At the HISS level, AgYSSe in R3m shows an elastic modulus C44 of 0.44 GPa.

At the DFT-r2SCAN level, the (111) surface of Pt3Al in Pm-3m (ending in Pt3Al over Pt3Al) shows a surface relaxation Δz of the outer Al atoms (relative to the slab center, outward positive) of -0.08 Å and a surface relaxation Δz of the outer Pt atoms (relative to the slab center, outward positive) of -0.02 Å.

At the r2SCAN+rVV10 level, Y4SbTe7 in P-4m2 shows an Y 4d PDOS per atom integrated over occupied states of 2.0, a Sb 5s PDOS per atom integrated over occupied states of 1.7, a band center ε_5s − E_F of occupied Sb states of -9.26 eV, a Sb 5p PDOS per atom integrated over occupied states of 3.4, a band center ε_5p − E_F of occupied Sb states of -3.12 eV and a Te 5s PDOS per atom integrated over occupied states of 1.8.

According to r2SCAN+rVV10 with HSE06 band edges, NdAlO3(11-20) on a ferroelectric orthorhombic ZrO2(110) substrate (remark: 4f levels left out) has an E_v(NdAlO3) - E_v(ZrO2) of 0.91 eV and an E_c(NdAlO3) - E_c(ZrO2) of 1.09 eV.

According to DFT-r2SCAN, 2H-carborundum (for T = 600 K) has a percentage ratio of third-order to harmonic forces under classical thermal sampling of 15, a % of heat-carrying phonon scattering from 4ph processes of 3 and a tunnelling contribution as a percentage of thermal conductivity of 0.00.

According to DFT-r2SCAN, the Sc-Ta-Mn compound ScTa3Mn8 in Cm has a main component V_zz of the EFG tensor at Sc of -0.51 ×10²¹ V/m², an asymmetry parameter of the electric field gradient at Sc of 0.68, a magnitude of C_Q(Sc) of 2.72 MHz and a highest NQR transition frequency for Sc of 0.554 MHz.

According to r2SCAN+rVV10, SiOCl2 in P-1 has a splitting of the top two valence bands of 0.11 eV.

At the DFT-r2SCAN level, the Mg-Ir-Al compound MgIr2Al2 in P4/mbm shows an unscreened Drude plasma frequency ħω_p of 5.16 eV, a minimum unscreened plasma energy over polarizations of 4.67 eV, a lowest volume plasmon energy E_p of 21.87 eV, a LSPR quality factor −ε′/ε″ (λ = 633 nm) of 0.21, an α_s (opaque sample) of 42 % and a visible light transmittance of a 10 nm film of 31 %.

According to DFT-HSE06, Sr8RhSi2O14 in C2 has a theoretical energy gap of 2.0 eV.

According to r2SCAN+rVV10 shifted to the HSE06 gap, Ca3Te2S in P-3m1 has a theoretical offset of the absorption onset above the band gap of 1.07 eV, a direct optical absorption onset E_onset at 10 μm⁻¹ of 3.55 eV, an α_dir(589 nm) of 0.00 per μm and a photovoltaic efficiency limit of a 0.5 μm film from direct optical transitions of 1.6 %.

According to DFT-PBEsol, the Ag-Pd-Zn compound AgPd2Zn in P4/mmm (initial structure: P4/mmm) has a density of states within about 0.2 eV of the Fermi energy of 0.246 states/eV per atom, a relative total energy (Fm-3m phase taken as zero) of -51.90 meV atom⁻¹, a ν_H of 0.356, an isotropic aggregate V_P of 4.550 km s⁻¹, a transverse elastic wave velocity in the polycrystal of 2.151 km s⁻¹ and an elastic-constant Debye temperature T_D of 294.7 K.

At the DFT-r2SCAN level, Hf6Fe16Si7 (hafnium iron silicide) in Fm-3m (remark: metallic, and in good metals electrons carry most of the heat) shows a bulk/shear modulus ratio of 2.30, a v_l of 5.21 km s⁻¹, a shear wave velocity of 2.73 km s⁻¹, a Debye-averaged speed of sound of 3.05 km s⁻¹, a T_D of 384 K and a minimum lattice thermal conductivity of 1.1 W m⁻¹ K⁻¹.